Simulation summary

Formula & Space group & Theory & Result \\
\hline
Ni3Pt & No. 65 & DFT (r2SCAN) & volume of the unit cell (Z = 4) 190.1 Å³ \\
ZrZnAl2 & No. 65 & PET-MAD-S 1.6 (machine-learned potential) & conventional cell volume 133.2 Å³; number of atoms in the cell 8; volume per atom 16.65 Å³ \\
Zr2FeZn3 & No. 194 & SOGGA11 & cell volume 202.5 Å³; number of formula units Z 2 \\
Sr2C12HF & No. 187 & DFT (r2SCAN) & unit cell volume (16 atoms) 171.7 Å³ \\
TaNbC & No. 156 & DFT-PBE & volume of the conventional unit cell 42.20 Å³; number of formula units Z 1 \\
Ta4NbW & No. 123 & DFT (r2SCAN) & unit cell volume (Z = 1) 105.7 Å³ \\
LuInSe2 & No. 166 & r²SCAN+rVV10 & volume of the unit cell (hexagonal axes) 322.8 Å³; number of atoms in the cell 12; volume per atom 26.90 Å³ \\
TiTaIr2 & No. 6 & hybrid DFT (HSE06) & unit cell volume 62.77 Å³; number of atoms in the cell 4 \\
PuAm6O12 & No. 148 & r²SCAN+U & conventional cell volume (hexagonal axes) 855.0 Å³; number of formula units Z 3 \\
beta-GaAlO3 & - & PET-OMat-S (machine-learned potential) & cell volume V (Z = 4) 208.2 Å³ \\
L12 Pd3Sn & Pm-3m & hybrid DFT (HSE06) & volume of the conventional unit cell 64.05 Å³; number of formula units Z 1 \\
Sc3Pb2 & No. 166 & PET-OMAD-S (machine-learned potential) & unit cell volume (hexagonal axes, 30 atoms) 774.5 Å³; volume per atom 25.82 Å³ \\
Sr3OSe2 & P-3m1 & hybrid DFT (HSE06) & volume of the unit cell (6 atoms) 154.3 Å³; volume per atom 25.72 Å³ \\
Ti6Fe7 & No. 166 & MACE-MPA-0 (machine-learned potential) & volume of the conventional unit cell (hexagonal axes) 527.1 Å³; number of atoms in the cell 39 \\
ScRhCoIn & F-43m & DFT-PBEsol & cell volume 244.0 Å³; number of atoms in the cell 16; volume per atom 15.25 Å³ \\
Mg2Sc2Pd & No. 139 & DFT-PBEsol & unit cell volume 207.2 Å³; number of atoms in the cell 10; volume per atom 20.72 Å³ \\
3R-CuLaO2 & - & DFT-PBEsol & volume of the conventional unit cell (hexagonal axes) 212.3 Å³; number of atoms in the cell 12; volume per atom 17.69 Å³ \\
HgTe & No. 216 & DFT-PBEsol & cell volume V 275.8 Å³; number of formula units Z 4 \\
BaTiP2O8 & No. 164 & SevenNet-0+D3(BJ) (machine-learned potential) & unit-cell volume (12 atoms) 171.0 Å³; volume per atom 14.25 Å³ \\
BaFeO2(OH) & Ima2 & r²SCAN+rVV10 & cell volume (24 atoms) 276.0 Å³ \\
CsCl-type RuAl & - & SCAN & conventional cell volume (2 atoms) 26.05 Å³ \\
LaRu2SiGeN & No. 107 & PET-OMat-S (machine-learned potential) & unit-cell volume (12 atoms) 203.2 Å³ \\
DyRuSi2 & Cmcm & DFT-PBEsol & unit cell volume 275.4 Å³; number of atoms in the cell 16 \\
Sc3IrC4 & No. 71 & DFT-PBEsol & conventional cell volume 182.1 Å³; number of atoms in the cell 16 \\
CoCu & No. 187 & MEAM (force field) & volume of the unit cell (Z = 1) 23.22 Å³; volume per atom 11.61 Å³ \\
ordered Sn0.5Ge0.4Si0.1 & No. 160 & hybrid DFT (HSE06) & unit cell volume (hexagonal axes, 30 atoms) 859.0 Å³ \\
Ge2ON2 & No. 44 & DFT (r2SCAN) & cell volume V (10 atoms) 137.8 Å³ \\
MgHgAs4 & F222 & DFT (r2SCAN) & unit-cell volume (24 atoms) 601.7 Å³; volume per atom 25.07 Å³ \\
PdNiGeSi & No. 6 & DFT-PBEsol & cell volume V (16 atoms) 221.6 Å³; volume per atom 13.85 Å³ \\
Co5Cu7 & No. 65 & MACE-MPA-0 (machine-learned potential) & conventional cell volume 275.9 Å³; number of formula units Z 2 \\
Cd5HgSe6 & No. 156 & PET-OMat-S (machine-learned potential) & cell volume (Z = 1) 360.7 Å³ \\
Ag7AuCd2Sb & No. 8 & DFT (r2SCAN) & conventional cell volume (22 atoms) 407.8 Å³ \\